Simulation summary

crystal, space group, theory, result
monoclinic C10H8IN3NiO, "C2/m, monoclinic", r²SCAN+rVV10, cell volume 1130 Å³; number of formula units Z 4; volume per atom 11.77 Å³
NiCu6Al, R-3m, LDA, cell volume (hexagonal axes) 268.0 Å³; number of formula units Z 3
trigonal Ag2BaS2, "P-3m1, trigonal", PBE, cell volume (Z = 1) 121.9 Å³
orthorhombic ordered Hg0.5Cd0.5Se0.5Te0.5, "Fmm2, orthorhombic", PET-OMat-S (machine-learned potential), cell volume 2139 Å³; number of atoms in the cell 64
trigonal GeSe, "P-3m1, trigonal", r²SCAN+D4, cell volume (Z = 2) 117.3 Å³; volume per atom 29.32 Å³
rhombohedral MgZn4Te5, "R3m, rhombohedral", PET-OMat-S (machine-learned potential), cell volume (hexagonal axes) 915.9 Å³; number of formula units Z 3; volume per atom 30.53 Å³
monoclinic Cd4Se2STe, "Pm, monoclinic", r²SCAN, cell volume 235.5 Å³; number of formula units Z 1
monoclinic La4CdGa3, "Cm, monoclinic", r²SCAN, cell volume (16 atoms) 465.3 Å³
antifluorite Li6CoO4, -, rigid-ion Morse (force field), cell volume 200.7 Å³; number of formula units Z 2
hexagonal Li2Ca2Si2O7, "P6_122, hexagonal", r²SCAN, cell volume 923.5 Å³; number of formula units Z 6
tetragonal BeCu2SiS4, "I-42m, tetragonal", r²SCAN, cell volume 265.5 Å³; number of atoms in the cell 16
LaAlRu, Imma, PET-MAD-S 1.6 (machine-learned potential), cell volume (12 atoms) 242.8 Å³
cubic K2UBr6, "Fm-3m, cubic", PET-OMat-S (machine-learned potential), cell volume (36 atoms) 1372 Å³
purple plague (AuAl2), -, r²SCAN, cell volume (12 atoms) 217.1 Å³
cubic Cu3Pt, "Fm-3m, cubic", SevenNet-l3i5 (machine-learned potential), cell volume 203.8 Å³; number of atoms in the cell 16
orthorhombic MgZn2Ge3, "Cmmm, orthorhombic", r²SCAN, cell volume 209.2 Å³; number of formula units Z 2; volume per atom 17.43 Å³